DFT results

- rhombohedral CeRbS₂ [R3̄m], under uniaxial strain of -1.2% in the [11̄00] direction: r2SCAN meta-GGA minimum optical phonon frequency ω_min at the Γ point (imaginary modes negative) 70.04 cm⁻¹
- monoclinic GaIn₆As₃Sb₄ [Cm], at 1 GPa: DFT (PBEsol) minimum optical phonon frequency ω_min at the Γ point (imaginary modes negative) 30.60 cm⁻¹
- orthorhombic BeSiN₂ [Pna2₁], +1.6% (001) biaxial strain: DFT (PBEsol) minimum optical phonon frequency ω_min at the Γ point (imaginary modes negative) 288.6 cm⁻¹, orientationally averaged electronic relative permittivity εr,∞ 4.619, n∞ (orientational average) 2.149
- hexagonal VTiS₂Te₂ [P6̄m2]: rVV10 minimum optical phonon frequency ω_min at the Γ point (imaginary modes negative) 25.75 cm⁻¹
- triclinic Mo₃Se₃S₂Te [P1]: rVV10 minimum optical phonon frequency ω_min at the Γ point (imaginary modes negative) 64.54 cm⁻¹
- MgTaPt2 [P4/mmm]: DFT (PBEsol) minimum optical phonon frequency ω_min at the Γ point (imaginary modes negative) 90.61 cm⁻¹, phonon-limited basal-plane resistivity at 300 K 10.13 uOhm cm, phonon-limited resistivity along the c axis at 300 K 7.272 uOhm cm, electron-phonon coupling strength λ 0.248, electron mean free path λ (300 K) 17.13 nm
- triclinic Al₂MnS₂Se₂ [P1]: HSE06 hybrid DFT minimum optical phonon frequency ω_min at the Γ point (imaginary modes negative) 89.30 cm⁻¹
- tetragonal ordered GaP₀.₄Sb₀.₆ [I4̄m2]: r2SCAN meta-GGA minimum optical phonon frequency ω_min at the Γ point (imaginary modes negative) 50.74 cm⁻¹, average lattice thermal conductivity at 300 K 18.54 W m-1 K-1, in-plane (⊥ c) lattice thermal conductivity at 300 K 21.23 W m-1 K-1, mean κ_lat of the monoisotopic crystal at T = 300 K 18.95 W m-1 K-1
- Sc3Co2Ga [P4/mmm], -2.4% uniaxial strain along [001]: PET-OMat-S (machine-learned potential) minimum optical phonon frequency ω_min at the Γ point (imaginary modes negative) 96.32 cm⁻¹
- rhombohedral NiCoHfSi₃ [R3m], +0.5% (0001) biaxial strain: DFT (PBEsol) minimum optical phonon frequency ω_min at the Γ point (imaginary modes negative) 109.4 cm⁻¹
- Ca2AuCuP2 [P-6m2], +0.5% biaxial strain in the (10-10) plane: HSE06 hybrid DFT minimum optical phonon frequency ω_min at the Γ point (imaginary modes negative) 75.94 cm⁻¹
- cubic Sn₈IrZn₃ [Pm3̄m]: r2SCAN meta-GGA minimum optical phonon frequency ω_min at the Γ point (imaginary modes negative) 50.81 cm⁻¹
- orthorhombic ordered Mg₀.₇₅Cd₀.₂₅O [Cmmm]: SevenNet-0 (machine-learned potential) minimum optical phonon frequency ω_min at the Γ point (imaginary modes negative) 137.6 cm⁻¹
- tetragonal LuSbTe [I4/mmm]: MACE-MPA-0 (machine-learned potential) minimum optical phonon frequency ω_min at the Γ point (imaginary modes negative) 29.73 cm⁻¹
- rhombohedral VSr₃PO₈ [R3m], at 5 GPa: DFT (PBEsol) minimum optical phonon frequency ω_min at the Γ point (imaginary modes negative) -54.48 cm⁻¹
- trigonal Mg₂SiO₄ [P3̄m1]: DFT (PBEsol) minimum optical phonon frequency ω_min at the Γ point (imaginary modes negative) 145.2 cm⁻¹, average lattice thermal conductivity at 300 K 8.476 W m-1 K-1, in-plane (⊥ c) lattice thermal conductivity at 300 K 5.950 W m-1 K-1, lattice thermal conductivity in the c direction at 300 K 13.53 W m-1 K-1, mean κ_lat of the monoisotopic crystal at T = 300 K 8.629 W m-1 K-1; vs measured: Mg2SiO4 (forsterite, Pnma): thermal conductivity 3.3 W/(m K) (ceramic), thermal conductivity 0.034 W/(cm K) (ceramic), thermal conductivity 5.12 W/(m K) (average over directions)